| compound | space group | case | method | result |
|---|---|---|---|---|
| HfZr3O8 | P-1 | holes | r²SCAN + spin-orbit coupling | Seebeck coefficient α for a doping density of 1e+18/cm³ at 900 K 783 uV/K; Seebeck coefficient α for a doping density of 1e+19/cm³ at 900 K 585 uV/K; Seebeck coefficient α for a doping density of 1e+20/cm³ at 900 K 386 uV/K; Seebeck coefficient α for a doping density of 1e+21/cm³ at 900 K 189 uV/K |
| rhombohedral Ge8Te7Se | R3m | - | r²SCAN+rVV10 | average volume per atom 26.8 Å³/atom |
| monoclinic AsP3 | Pm | at 300 K | r²SCAN+rVV10 | κ-weighted median phonon group velocity for transport along the most conductive direction 2.5 km s⁻¹; median relaxation time τ of the heat carriers in the direction of maximum thermal conductivity 6.3 ps |
| tetragonal RbLaFe4As4 | P4/mmm | - | r²SCAN | magnetization M 0.00 μB per atom |